Simulation summary

* monoclinic ScAgSrS$_{3}$ (#11): r2SCAN ⟨ħω_LO⟩ 35 meV